compound, symmetry, system, functional, remark, result
Sr2HfPtO6, C2/m, "+3% biaxial strain in the (001) plane, other dimensions held", GGA-PBEsol, -, static permittivity 27.4
YRh₂Pt₃, Cmmm, -, r2SCAN meta-GGA, -, states at Fermi level with spin-orbit coupling 0.67 per eV per atom; cohesive energy with spin-orbit coupling 5.62 eV/atom
NiAuPb2, P-3m1, -3.6% biaxial strain in the (10-10) plane, DFT-LDA, -, volume 20.2 Å³ per atom
ordered Mg₀.₂Hg₀.₄Cd₀.₄Te, I4̄m2, valence-band holes, r2SCAN+SOC, "The undoped crystal's own electrons and holes change the coefficient by 10 μV/K or more up to 10¹⁸ per cm³ at 600 K and up to 10¹⁹ at 900 K, and the second set's often at heavier doping and lower temperature too. Those values, of which some even have their sign reversed, hang on the gap, and on giving electrons and holes the same relaxation time. r2SCAN usually makes a gap too narrow. HSE06 gives these bands a gap of 0.77 eV", highest power factor over relaxation time (300 K) 4.7 ×10¹⁰ W/(m K² s); highest power factor over relaxation time (600 K) 12 ×10¹⁰ W/(m K² s); highest power factor over relaxation time (900 K) 20 ×10¹⁰ W/(m K² s)
hexagonal GeSb2Te4, R-3m, -, GW (G0W0@r2SCAN), -, calculated band gap 0.52 eV
Sr₂CuO₄, I4/mmm, -, GGA-PBEsol, -, volume 12.8 Å³ per atom
HfZrZnIn, I4/mmm, at p = 5 GPa, GGA-PBEsol, -, lowest optical phonon at the zone centre (negative if imaginary) 79.36 cm⁻¹
VCoRhGa, F4̄3m, -, r2SCAN+SOC, -, "orbital moments (spins along a, V) 0.003 μB; orbital moments (spins along a, Co) 0.037 μB; orbital moments (spins along a, Rh) -0.007 μB"
YAgAu₂, Fm3̄m, -, r2SCAN meta-GGA, -, states at the Fermi level 0.49 per eV per atom
Sr4Rh2Au2CN, I4/mmm, -, WC, -, energy of formation -0.60 eV per atom
GeTe2, I-42d, -, r2SCAN+rVV10 shifted to the HSE06 gap, -, calculated onset above band gap 0.96 eV; onset of direct absorption at 10 per μm 1.83 eV; direct absorption at 589 nm 30 per μm; efficiency of an ideal solar cell 0.5 μm thick by direct absorption 9.7 %
CuSnH₂F₈, P1̄, -, r2SCAN+rVV10, -, net moment 0.08 μB per atom
MnTe, Pnma, -, r2SCAN+rVV10, -, mean Bader basin volume (Mn) 16.4 Å³; mean Bader basin volume (Te) 43.2 Å³
Ba₂NiCuIn₆, R3̄m, -, r2SCAN meta-GGA, -, width of hyperbolic range 0.00 eV; mean interband ε2 from 800 to 2500 nm 46
RuPt3, P4/nmm, -, r2SCAN meta-GGA, "metallic, and in good metals electrons carry most of the heat", bulk over shear modulus 3.15; longitudinal sound speed 4.60 km/s; transverse sound speed 2.18 km/s; mean sound speed 2.45 km/s; Debye temperature 297 K; minimum lattice thermal conductivity 0.83 W/(m K)
RhSeCl, P3m1, -, r2SCAN+SOC, -, valence spin splitting 93 meV; conduction spin splitting 61 meV